Simulation summary

Q: What does HSE06+SOC give for positive charge carriers (holes) in monoclinic KYGeS4 (P21, No. 4)?
A: The Seebeck coefficient (1e+18 cm⁻³ doping, 600 K) is 648 μV/K, the Seebeck coefficient (1e+19 cm⁻³ doping, 600 K) is 450 μV/K, the Seebeck coefficient (1e+20 cm⁻³ doping, 600 K) is 255 μV/K and the Seebeck coefficient (1e+21 cm⁻³ doping, 600 K) is 89 μV/K.

Q: What does HSE06+SOC give for conduction electrons in cubic ZnBe3Te4 (P-43m, No. 215)?
A: The Seebeck coefficient (1e+18 cm⁻³ doping, 600 K) is -624 μV/K, the Seebeck coefficient (1e+19 cm⁻³ doping, 600 K) is -427 μV/K, the Seebeck coefficient (1e+20 cm⁻³ doping, 600 K) is -237 μV/K and the Seebeck coefficient (1e+21 cm⁻³ doping, 600 K) is -83 μV/K.

Q: What does r2SCAN+SOC give for conduction electrons in triclinic C16H8Cl2Cu2N4O2 (P-1, No. 2) (remark: The undoped crystal's own electrons and holes change the coefficient by 10 μV/K or more up to 10¹⁹ per cm³ at 300 K, up to 10²⁰ at 600 K and up to 10²¹ at 900 K, and the second set's often at heavier doping and lower temperature too. Those values, of which some even have their sign reversed, hang on the gap, and on giving electrons and holes the same relaxation time. r2SCAN usually makes a gap too narrow. HSE06 gives these bands a gap of 0.80 eV; The electrons are so heavy that they may hop rather than move in bands, which the calculation assumes)?
A: The Seebeck coefficient (1e+18 cm⁻³ doping, 600 K) is 94 μV/K, the Seebeck coefficient (1e+19 cm⁻³ doping, 600 K) is 82 μV/K, the Seebeck coefficient (1e+20 cm⁻³ doping, 600 K) is -26 μV/K and the Seebeck coefficient (1e+21 cm⁻³ doping, 600 K) is -95 μV/K.

Task: estimate the r2SCAN+SOC result for positive charge carriers (holes) in tetragonal Ba2AgSbO6 (I4/m, No. 87) (remark: The undoped crystal's own electrons and holes change the coefficient by 10 μV/K or more up to 10¹⁸ per cm³ at 600 K and up to 10²⁰ at 900 K, and the second set's often at heavier doping and lower temperature too. Those values, of which some even have their sign reversed, hang on the gap, and on giving electrons and holes the same relaxation time. r2SCAN usually makes a gap too narrow. HSE06 gives these bands a gap of 1.86 eV).
Answer: Seebeck coefficient (1e+18 cm⁻³ doping, 600 K) 769 μV/K, Seebeck coefficient (1e+19 cm⁻³ doping, 600 K) 653 μV/K, Seebeck coefficient (1e+20 cm⁻³ doping, 600 K) 456 μV/K and Seebeck coefficient (1e+21 cm⁻³ doping, 600 K) 261 μV/K

Q: What does HSE06+SOC give for holes in ZnHfN2 (P3m1)?
A: The Seebeck coefficient (1e+18 cm⁻³ doping, 600 K) is 578 μV/K, the Seebeck coefficient (1e+19 cm⁻³ doping, 600 K) is 382 μV/K, the Seebeck coefficient (1e+20 cm⁻³ doping, 600 K) is 208 μV/K and the Seebeck coefficient (1e+21 cm⁻³ doping, 600 K) is 92 μV/K.

Task: estimate the r2SCAN+SOC result for conduction electrons in hexagonal LaPdP (P63/mmc, No. 194) (remark: The undoped crystal's own electrons and holes change the coefficient by 10 μV/K or more up to 10²¹ per cm³ at 300 K, up to 10²¹ at 600 K and up to 10²¹ at 900 K, and the second set's often at heavier doping and lower temperature too. Those values hang on the overlap, and on giving electrons and holes the same relaxation time. r2SCAN can close a real gap. HSE06 gives these bands no gap).
Answer: Seebeck coefficient (1e+19 cm⁻³ doping, 600 K) -7 μV/K and Seebeck coefficient (1e+21 cm⁻³ doping, 600 K) -22 μV/K

Task: estimate the HSE06+SOC result for positive charge carriers (holes) in triclinic BaAg2SnSeS3 (P1, No. 1).
Answer: Seebeck coefficient (1e+18 cm⁻³ doping, 600 K) 480 μV/K, Seebeck coefficient (1e+19 cm⁻³ doping, 600 K) 286 μV/K and Seebeck coefficient (1e+20 cm⁻³ doping, 600 K) 116 μV/K

Task: estimate the r2SCAN+SOC result for conduction electrons in orthorhombic Ag2PdO2 (Immm, No. 71) (remark: The undoped crystal's own electrons and holes change the coefficient by 10 μV/K or more up to 10¹⁸ per cm³ at 300 K, up to 10¹⁹ at 600 K and up to 10²⁰ at 900 K, and the second set's often at heavier doping and lower temperature too. Those values hang on the gap, and on giving electrons and holes the same relaxation time. r2SCAN usually makes a gap too narrow. HSE06 gives these bands a gap of 1.10 eV).
Answer: Seebeck coefficient (1e+18 cm⁻³ doping, 600 K) -65 μV/K, Seebeck coefficient (1e+19 cm⁻³ doping, 600 K) -173 μV/K, Seebeck coefficient (1e+20 cm⁻³ doping, 600 K) -205 μV/K and Seebeck coefficient (1e+21 cm⁻³ doping, 600 K) -71 μV/K

Task: estimate the r2SCAN+SOC result for conduction electrons in orthorhombic Ba(OH)2·3H2O (Pnma, No. 62).
Answer: Seebeck coefficient (1e+18 cm⁻³ doping, 600 K) -484 μV/K, Seebeck coefficient (1e+19 cm⁻³ doping, 600 K) -289 μV/K and Seebeck coefficient (1e+20 cm⁻³ doping, 600 K) -118 μV/K

Q: What does HSE06+SOC give for positive charge carriers (holes) in cubic silver monofluoride (Pm-3m, No. 221)?
A: The Seebeck coefficient (1e+18 cm⁻³ doping, 600 K) is 841 μV/K, the Seebeck coefficient (1e+19 cm⁻³ doping, 600 K) is 643 μV/K, the Seebeck coefficient (1e+20 cm⁻³ doping, 600 K) is 445 μV/K and the Seebeck coefficient (1e+21 cm⁻³ doping, 600 K) is 254 μV/K.

Task: estimate the HSE06+SOC result for conduction electrons in tetragonal Ca4BiSbO (I4mm, No. 107).
Answer: Seebeck coefficient (1e+18 cm⁻³ doping, 600 K) -438 μV/K, Seebeck coefficient (1e+19 cm⁻³ doping, 600 K) -246 μV/K and Seebeck coefficient (1e+20 cm⁻³ doping, 600 K) -100 μV/K

Q: What does HSE06+SOC give for positive charge carriers (holes) in monoclinic RbBe2P3O10 (C2/c, No. 15) (remark: The holes are so heavy that they may hop rather than move in bands, which the calculation assumes)?
A: The Seebeck coefficient (1e+18 cm⁻³ doping, 600 K) is 799 μV/K, the Seebeck coefficient (1e+19 cm⁻³ doping, 600 K) is 600 μV/K, the Seebeck coefficient (1e+20 cm⁻³ doping, 600 K) is 402 μV/K and the Seebeck coefficient (1e+21 cm⁻³ doping, 600 K) is 196 μV/K.

Q: What does r2SCAN+SOC give for conduction electrons in tetragonal Ag2GaAlS4 (I-4, No. 82)?
A: The Seebeck coefficient (1e+18 cm⁻³ doping, 600 K) is -391 μV/K, the Seebeck coefficient (1e+19 cm⁻³ doping, 600 K) is -202 μV/K and the Seebeck coefficient (1e+20 cm⁻³ doping, 600 K) is -66 μV/K.

Q: What does HSE06+SOC give for positive charge carriers (holes) in monoclinic BaInTaO5 (C2/c, No. 15)?
A: The Seebeck coefficient (1e+18 cm⁻³ doping, 600 K) is 752 μV/K, the Seebeck coefficient (1e+19 cm⁻³ doping, 600 K) is 554 μV/K, the Seebeck coefficient (1e+20 cm⁻³ doping, 600 K) is 356 μV/K and the Seebeck coefficient (1e+21 cm⁻³ doping, 600 K) is 158 μV/K.

Q: What does r2SCAN+SOC give for positive charge carriers (holes) in orthorhombic Ga2SnSe4 (Cccm, No. 66)?
A: The Seebeck coefficient (1e+18 cm⁻³ doping, 600 K) is 570 μV/K, the Seebeck coefficient (1e+19 cm⁻³ doping, 600 K) is 374 μV/K, the Seebeck coefficient (1e+20 cm⁻³ doping, 600 K) is 196 μV/K and the Seebeck coefficient (1e+21 cm⁻³ doping, 600 K) is 62 μV/K.

Q: What does HSE06+SOC give for positive charge carriers (holes) in monoclinic aluminium niobate (C2/m, No. 12) (remark: The holes are so heavy that they may hop rather than move in bands, which the calculation assumes)?
A: The Seebeck coefficient (1e+18 cm⁻³ doping, 600 K) is 844 μV/K, the Seebeck coefficient (1e+19 cm⁻³ doping, 600 K) is 646 μV/K, the Seebeck coefficient (1e+20 cm⁻³ doping, 600 K) is 448 μV/K and the Seebeck coefficient (1e+21 cm⁻³ doping, 600 K) is 252 μV/K.

Q: What does r2SCAN+SOC give for conduction electrons in monoclinic Cu2HfSe3 (C2/m, No. 12) (remark: The undoped crystal's own electrons and holes change the coefficient by 10 μV/K or more up to 10¹⁸ per cm³ at 600 K and up to 10¹⁹ at 900 K, and the second set's often at heavier doping and lower temperature too. Those values hang on the gap, and on giving electrons and holes the same relaxation time. r2SCAN usually makes a gap too narrow)?
A: The Seebeck coefficient (1e+18 cm⁻³ doping, 600 K) is -585 μV/K, the Seebeck coefficient (1e+19 cm⁻³ doping, 600 K) is -404 μV/K, the Seebeck coefficient (1e+20 cm⁻³ doping, 600 K) is -212 μV/K and the Seebeck coefficient (1e+21 cm⁻³ doping, 600 K) is -43 μV/K.

Q: What does r2SCAN+SOC give for electrons in Tl2CS3 (C2/c)?
A: The Seebeck coefficient (1e+18 cm⁻³ doping, 600 K) is -674 μV/K, the Seebeck coefficient (1e+19 cm⁻³ doping, 600 K) is -476 μV/K, the Seebeck coefficient (1e+20 cm⁻³ doping, 600 K) is -282 μV/K and the Seebeck coefficient (1e+21 cm⁻³ doping, 600 K) is -110 μV/K.

Task: estimate the HSE06+SOC result for positive charge carriers (holes) in cubic Cu2MoO4 (Fd-3m, No. 227).
Answer: Seebeck coefficient (1e+18 cm⁻³ doping, 600 K) 851 μV/K, Seebeck coefficient (1e+19 cm⁻³ doping, 600 K) 653 μV/K, Seebeck coefficient (1e+20 cm⁻³ doping, 600 K) 455 μV/K and Seebeck coefficient (1e+21 cm⁻³ doping, 600 K) 264 μV/K

Task: estimate the HSE06+SOC result for positive charge carriers (holes) in monoclinic Ca2WO5 (C2, No. 5).
Answer: Seebeck coefficient (1e+18 cm⁻³ doping, 600 K) 774 μV/K, Seebeck coefficient (1e+19 cm⁻³ doping, 600 K) 575 μV/K, Seebeck coefficient (1e+20 cm⁻³ doping, 600 K) 378 μV/K and Seebeck coefficient (1e+21 cm⁻³ doping, 600 K) 190 μV/K